Computed values

With r2SCAN meta-GGA, we obtain for NaCaGa4As4 [P-3m1] a volume of the conventional unit cell of 229.0 Å³ and a number of atoms in the cell of 10. Calculations on SnSiO4 [F-43m] with r2SCAN meta-GGA yield a volume of the conventional unit cell of 531.1 Å³ and a number of formula units Z of 4. Calculations on Cu2Ni7 [P-62m] with r2SCAN meta-GGA (remark: doubtful) yield a volume of the conventional unit cell of 97.51 Å³, a number of formula units Z of 1 and a volume per atom of 10.83 Å³. With r2SCAN meta-GGA, we obtain for Sc2MnBaS5 [Pmc2_1] a volume of the conventional unit cell (Z = 8) of 1629 Å³. Calculations on 1T-titanium ditelluride with r²SCAN+rVV10 yield a volume of the conventional unit cell (Z = 1) of 81.96 Å³. With SevenNet-l3i5 (machine-learned potential), we obtain for Na2KAsO4 [I-42m] a volume of the conventional unit cell of 253.4 Å³ and a number of atoms in the cell of 16. Calculations on Hg3CdS3Te [Pmm2] with PET-OMat-S (machine-learned potential) yield a volume of the conventional unit cell of 188.7 Å³, a number of formula units Z of 1 and a volume per atom of 23.59 Å³. Calculations on AlGaB2As4 [Amm2] with DFT (PBEsol) yield a volume of the conventional unit cell of 287.0 Å³ and a number of formula units Z of 2.